tetragonal Al2Ga2Ir4Cs in P4/nmm by r²SCAN+rVV10 => net moment 0.00 μB/formula unit
tetragonal CuNdSb2 in P4/nmm by r²SCAN (remark: 4f moments left out) => net moment 0.00 μB/formula unit
monoclinic Ir4HgCu4Ba7O24 in P2 by r²SCAN+U => net moment 0.00 μB/formula unit
tetragonal Pt8Ru in I4/mmm by r²SCAN => net moment 5.55 μB/formula unit
C15 Rh2La by optB88-vdW => net moment 0.00 μB/formula unit
orthorhombic Ta2SrBaO7 in Immm by r²SCAN+rVV10 => net moment 0.00 μB/formula unit
cubic FeAlSr2O6 in Fm-3m by PBEsol+SOC (remark: not the ground state) => net moment 3.0 μB/formula unit
hexagonal Co5Lu in P6/mmm by r²SCAN => net moment 8.02 μB/formula unit
tetragonal CoMnCsAs2 in P4/mmm by r²SCAN => net moment 0.00 μB/formula unit
trigonal CsTiWO8As in P3 by r²SCAN => net moment 0.00 μB/formula unit
rhombohedral Ti3Ac4O12 in R-3 by r²SCAN => net moment 0.00 μB/formula unit
rhombohedral MoSrF6 in R-3m by GGA-PBEsol (remark: another spin order may be lower) => net moment 2.0 μB/formula unit
AgMg2InS4 in Cm by r²SCAN => net moment 0.00 μB/formula unit
alpha-Fe2O3 by LDA+U => net moment 0.00 μB/formula unit
rhombohedral BeK2Cs2P2 in R-3m by LAK => net moment 0.00 μB/formula unit
orthorhombic FeGdB4 in Pbam by r²SCAN => net moment 5.5 μB/formula unit
MnWO4 in P2/c by r²SCAN => net moment 0.00 μB/formula unit
MnFe5Ga2N8 in P-42m by r²SCAN => net moment 1.00 μB/formula unit
orthorhombic Ru2YSi in Cmcm by r²SCAN => net moment 0.00 μB/formula unit
trigonal MnScCsCl6 in P312 by r²SCAN => net moment 5.00 μB/formula unit
hexagonal Ni15Ti4Hf in P6_3/mmc by r²SCAN => net moment 0.00 μB/formula unit
orthorhombic Al3ScN4 in Amm2 by r²SCAN => net moment 0.00 μB/formula unit
TlSe-type InTlTe2 by r²SCAN+rVV10 => net moment 0.00 μB/formula unit
LuCrO3 in Pnma by r²SCAN+U => net moment 0.00 μB/formula unit